## PbZr0.25Ge0.75O3/BaSn0.25Ti0.75O3 on BaSn0.25Ti0.75O3(001)
a dielectric-dependent hybrid + SOC results
remark: this method failed a lab check: barrier for electrons
conduction band offset E$_c$(BaSn$_{0.25}$Ti$_{0.75}$O$_3$) − E$_c$(PbZr$_{0.25}$Ge$_{0.75}$O$_3$): -0.369 eV

## Ga$_2$Zn$_3$GeSe$_4$S$_4$ in P$\bar{4}$
r2SCAN+rVV10 results
net spin moment: 0.00 μ_B/atom

## Ca$_3$SrO$_4$ in Pm$\bar{3}$m, K-on-Sr substitution ($\mathrm{K_{Sr}}$), 1 in 4
r2SCAN results
unit-cell edge length a: 4.901 angstrom
doped-site bond distance d$_{avg}$, averaged over the 6 nearest neighbours: 2.515 angstrom
ΔV$_{atom}$/V$_{atom}$: 0.004 %

## Sb4Se5S in P21/m
r2SCAN+rVV10 results
calculated density: 5.54 g/cc
energy relative to competing phases: 3 meV per atom
cohesive energy of the solid: 3.07 eV/atom

## Nb$_2$O$_2$IBr$_3$ in P1
HSE06+D3(BJ) results
lowest zone-centre optic mode frequency (negative when imaginary): 65.59 cm-1

## W$_3$TiP$_4$ in Pm
r2SCAN results
unscreened Drude plasma frequency ħω_p: 3.06 eV
unscreened plasma energy (minimum over polarisation directions): 2.58 eV
lowest plasmon frequency: 22.28 eV
solar absorptance at zero transmittance: 46 %
daylight transmission at 10 nm thickness: 24 %
hyperbolic bandwidth: 0.00 eV

## ZnAg$_7$Mg$_2$Sb$_2$ in Cmmm
r2SCAN results
450 nm reflectance: 52 %
550 nm reflectance: 57 %
633 nm reflectance: 62 %
650 nm reflectance: 63 %

## C14H13BrCl2N2O2PtS in P-1
r2SCAN+rVV10 results
4p orbital population per Br atom (occupied states): 5.0
band center ε_4p − E$_{VBM}$ of occupied Br states: -2.58 eV
3p orbital population per Cl atom (occupied states): 5.5
band center ε_3p − E$_{VBM}$ of occupied Cl states: -2.04 eV

## Al$_3$GdSrO$_7$ in Cmm2
r2SCAN results
largest sphere-integrated spin magnetic moment: 6.87 μ_B
mean spin-splitting energy over the uppermost 1 eV of the occupied bands: 0.009 eV
average spin splitting within 1 eV above the conduction band minimum: 0.00 eV
energy of the lowest competing magnetic order relative to the lowest altermagnetic order: 0.0 meV per magnetic atom

## Ba$_2$GeS$_3$F$_2$ in Pnma
r2SCAN results
optical dielectric constant: 3.96
ionic permittivity: 5.22
refr. index: 1.99
refractive index anisotropy (Δn): 0.130
optical reflectivity at photon energies below E$_g$: 0.110
electronic polarizability α$_e$: 21.8 Å³ per formula unit

## PdTi7Ge4 in P-3m1
HSE06 results
DOS near E$_F$ (about ±0.4 eV): 0.468 states/eV per atom

## AuIr$_5$Sc$_6$ in Cmmm
r2SCAN results
net spin moment: 0.03 μ_B/atom

## CuRhMg$_4$ in I422, +4.5% shear strain between [110] and [001]
PBEsol results
lowest zone-centre optic mode frequency (negative when imaginary): 105.0 cm-1

## In$_2$LiAsSe$_2$ (100) in I$\bar{4}$m2
r2SCAN+rVV10 results
γ$_{surf}$: 0.65 J/m2

## Pb$_4$S$_3$Te in C2/m
vdW-DF3-opt2 results
formation energy from the elements: -0.58 eV/atom

## Mo$_2$Sb$_2$O$_{11}$ in R$\bar{3}$m, negative charge carriers (e⁻)
HSE06 + SOC results
maximum PF/τ at 300 K: 6.2 ×10¹⁰ W/(m K² s)
maximum PF/τ at 600 K: 12 ×10¹⁰ W/(m K² s)
maximum PF/τ at 900 K: 18 ×10¹⁰ W/(m K² s)